Simulation summary

Compound & Symmetry & Theory & Result \\
\hline
Sr4InN & Cmcm & r2SCAN+rVV10 & magnitude of the N quadrupole coupling constant 0.473 MHz; max. NQR freq. (N) 0.458 MHz \\
orthorhombic TaCa$_{2}$N$_{3}$ & Cmc2$_{1}$, #36 & r2SCAN & magnitude of the Ta quadrupole coupling constant 2202 MHz; max. NQR freq. (Ta) 469 MHz \\
orthorhombic Ni$_{2}$SrAsN & Cmcm, #63 & r2SCAN & magnitude of the Ni quadrupole coupling constant 9.27 MHz; max. NQR freq. (Ni) 5.00 MHz; As-site V$_{zz}$ -3.29 ×10²¹ V/m²; η of the EFG at As 0.78; magnitude of the As quadrupole coupling constant 24.7 MHz; max. NQR freq. (As) 13.5 MHz \\
cubic MnCo$_{8}$S$_{8}$ & Fm$\bar{3}$m, #225 & r2SCAN & magnitude of the Mn quadrupole coupling constant 1.34 MHz; max. NQR freq. (Mn) 0.403 MHz \\